Simulation summary

MgAg$_{2}$In [P4/mmm, no. 123] by r2SCAN => B$_{0}$ 71 GPa
Y$_{3}$Ru$_{2}$Ga$_{4}$ [C2/m, no. 12] by r2SCAN => B$_{0}$ 102 GPa
PaFeAl$_{2}$ [Cmcm, no. 63] by r2SCAN => B$_{0}$ 111 GPa
Sn$_{2}$Pb$_{3}$Se$_{3}$Te$_{2}$ [R$\bar{3}$m, no. 166] by PET-MAD-S 1.6 (machine-learned potential) => B$_{0}$ 44 GPa
rock-salt TiC [Fm$\bar{3}$m, no. 225] by RPBE => B$_{0}$ 239 GPa [experimental value: bulk modulus 242 GPa (rock-salt)]
Sr$_{2}$MnRh$_{2}$ [Immm, no. 71] by r2SCAN => B$_{0}$ 63 GPa
LaAu$_{4}$Sb [F$\bar{4}$3m, no. 216] by r2SCAN => B$_{0}$ 106 GPa
La$_{4}$IrPtAu$_{2}$ [P2/m, no. 10] by r2SCAN => B$_{0}$ 67 GPa
Cu$_{3}$ScTe$_{3}$ [R$\bar{3}$, no. 148] by r2SCAN => B$_{0}$ 52 GPa
Zr2ZnAl [Pmmm] by PBEsol => B$_{0}$ 110 GPa
SrCo$_{2}$In$_{2}$ [I4/mmm, no. 139] by BEEF-vdW => B$_{0}$ 67 GPa
Na$_{2}$VO(SO$_{4}$)$_{2}$ [Cc, no. 9] by r²SCAN+U+rVV10 => B$_{0}$ 27 GPa
Mg$_{4}$Zn$_{3}$Ga$_{4}$ [P2/m, no. 10] by r2SCAN => B$_{0}$ 57 GPa
MnPt$_{7}$Si$_{2}$ [I4/mmm, no. 139] by r2SCAN => B$_{0}$ 224 GPa
YScCr$_{2}$O$_{6}$ [R3, no. 146] by r²SCAN+U => B$_{0}$ 181 GPa
TiNb$_{2}$Ru$_{3}$ [P4/mmm, no. 123] by PBEsol => B$_{0}$ 249 GPa
LaIn$_{4}$ [Imma, no. 74] by r2SCAN => B$_{0}$ 54 GPa
CaScAgAu [P4mm, no. 99] by r2SCAN => B$_{0}$ 66 GPa
Ru$_{3}$PtAl$_{4}$ [Pmmm, no. 47] by PBEsol => B$_{0}$ 218 GPa
skippenite (Bi2TeSe2) [R-3m] by r²SCAN+rVV10 => B$_{0}$ 33 GPa
W$_{2}$SiS$_{6}$ [Aem2, no. 39] by r²SCAN+rVV10 => B$_{0}$ 33 GPa
PrB$_{2}$O$_{4}$Cl [P2$_{1}$, no. 4] by r²SCAN+rVV10 => B$_{0}$ 76 GPa
Ti$_{8}$FeRh$_{3}$ [P4/mmm, no. 123] by r2SCAN => B$_{0}$ 141 GPa
ZnSiN$_{2}$ [R$\bar{3}$m, no. 166] by r2SCAN => B$_{0}$ 260 GPa